{"formula": "C10H8N2O8", "sg": "P21/c", "xc": "r2SCAN+rVV10", "bulk modulus [GPa]": 24}
{"formula": "FeMg30SrO32", "sg": "P4/mmm", "xc": "r2SCAN+U", "bulk modulus [GPa]": 162}
{"formula": "Cu3BaO4", "sg": "Cmmm", "xc": "r2SCAN+U", "bulk modulus [GPa]": 88}
{"formula": "EuOI", "sg": "P4/nmm", "xc": "r2SCAN+rVV10", "bulk modulus [GPa]": 33}
{"formula": "Hf2TiNi4As4", "sg": "Pm", "xc": "DFT (r2SCAN)", "bulk modulus [GPa]": 150}
{"formula": "ScAgS2", "sg": "R3m", "xc": "r2SCAN+rVV10", "bulk modulus [GPa]": 77}
{"formula": "Zn3Pd5", "sg": "Cmmm", "xc": "DFT (r2SCAN)", "bulk modulus [GPa]": 163}
{"formula": "Cd2OS", "sg": "I-42d", "xc": "DFT (r2SCAN)", "bulk modulus [GPa]": 81}
{"formula": "Mg4RhAg", "sg": "P4/mmm", "xc": "MACE-MPA-0 (machine-learned potential)", "bulk modulus [GPa]": 62}
{"formula": "Ga3CoY2", "sg": "Cm", "xc": "DFT (r2SCAN)", "bulk modulus [GPa]": 80}
{"formula": "PdCaN", "sg": "P4_2/mmc", "xc": "DFT (r2SCAN)", "bulk modulus [GPa]": 104}
{"formula": "Hg2Mo2O7", "sg": "P-1", "xc": "DFT (r2SCAN)", "bulk modulus [GPa]": 45}
{"formula": "Bi2BaCs", "sg": "C2/m", "xc": "DFT (r2SCAN)", "bulk modulus [GPa]": 17}
{"formula": "ScZrSe3", "sg": "P-6c2", "xc": "DFT (r2SCAN)", "bulk modulus [GPa]": 46}
{"formula": "HfAsO4F", "sg": "C2/m", "xc": "DFT (r2SCAN)", "bulk modulus [GPa]": 129}
{"formula": "Os2ScGe2", "sg": "I4/mmm", "xc": "DFT (r2SCAN)", "bulk modulus [GPa]": 174}